Calculated properties

Q: What does r²SCAN give for Cs3PrAc2O6 (space group C2/m)?
A: The hole effective mass mh* at 19° from [100] is 1.4 m_0, the hole effective mass along [010] is 1.8 m_0 and the valence-band hole effective mass at an angle of 19° to the reciprocal axis c* is 2.0 m_0.

Q: What does r²SCAN give for Y2FeRu3 (space group R-3m, No. 166)?
A: The NN Fe–Ru separation is 2.61 Å and the NN Y–Ru separation is 3.04 Å.

Task: estimate the r2SCAN with HSE06 band edges result for a S-site vacancy (V_S) in MgHgZn2S4 (space group I-42m, No. 121) (under the most favorable growth conditions for the defect).
Answer: defect formation energy at the valence band maximum (q = +2) -0.23 eV, defect formation energy at the valence band maximum (q = +1) 1.30 eV, defect formation energy at the valence band maximum (q = 0) 1.92 eV, defect formation energy at the valence band maximum (q = -1) 5.26 eV and defect formation energy at the valence band maximum (q = -2) 7.83 eV

Q: What does HSE06 give for BaB2O4 (space group R3c)?
A: The calculated Eg is 6.61 eV.
As measured, it has a band gap of 6.2 eV (β, single crystal, 298 K, direct).

Task: estimate the r²SCAN result for LaYPt4Sn2 (space group P-6m2).
Answer: La 5d projected DOS at the Fermi level (states/eV per La atom) 0.57, La 4f projected DOS at the Fermi level (states/eV per La atom) 0.066, Y 4d projected DOS at the Fermi level (states/eV per Y atom) 0.46, Pt 5d projected DOS at the Fermi level (states/eV per Pt atom) 0.20, Sn 5s projected DOS at the Fermi level (states/eV per Sn atom) 0.035 and Sn 5p projected DOS at the Fermi level (states/eV per Sn atom) 0.57

Task: estimate the GGA-PBEsol result for Ag2GeTe3 (space group Cmc2_1, No. 36) (remark: doubtful: the gap is so narrow that the bands may be crossed or inverted).
Answer: calculated Eg 0.10 eV
Measurements on Ag2GeTe3 (phase not stated) find a band gap of 0.25 eV (thermal gap, transport).

Q: What does N12 give for In3Al2P3As2 (space group R3m) (-1.2% biaxial strain in the (0001) plane)?
A: The reciprocal of the direction-averaged inverse hole effective mass is 0.198 m_0.

Q: What does r²SCAN give for Ba2NiC2 (space group P-3m1, No. 164)?
A: The enthalpy of formation is -0.14 eV atom⁻¹.

Task: estimate the HSE06 result for AsP5 (space group Cm, No. 8).
Answer: calculated Eg 0.77 eV

Task: estimate the r²SCAN result for Mg2ZrZn6 (space group P6/mmm, No. 191).
Answer: real part of the relative permittivity at 633 nm -14 and ε″(633 nm) 19

Task: estimate the r2SCAN+rVV10 result for MnN2Cl2 (space group C2/m, No. 12).
Answer: Curie–Weiss temperature -20 K

Q: What does BEEF-vdW give for CaMgTaN3 (001) (space group P2_1/m, No. 11) (film thickness 7.7 Å) (remark: doubtful: it includes the strain energy of another functional's geometry)?
A: The E_surf is 1.69 J/m².